DFT results

formula  symmetry  case  method  volume [Å3/atom]
ordered MoTa0.5Nb0.5As3  Cm  at 3 GPa  HISS  17.4
calcium indium arsenide CaIn2As2  R-3m  -  r2SCAN+rVV10  26.5